DFT results

| crystal | symmetry | functional | result |
|---|---|---|---|
| Mo2 N4 W1 Zr1 | P2/m, monoclinic | DFT (PBEsol) | unit cell volume (8 atoms) 82.73 Å³ |
| C2 Pt2 Ti3 | R-3m, rhombohedral | DFT (r2SCAN) | unit cell volume (hexagonal axes) 265.0 Å³; number of atoms in the cell 21; volume per atom 12.62 Å³ |
| Li2 Mo2 O8 Zn1 | R3, rhombohedral | DFT (r2SCAN) | unit cell volume (hexagonal axes) 1767 Å³; number of formula units Z 9; volume per atom 15.10 Å³ |
| Mg5 S1 Se3 Te1 | R3m, rhombohedral | DFT (r2SCAN) | unit cell volume (hexagonal axes) 807.1 Å³; number of formula units Z 3 |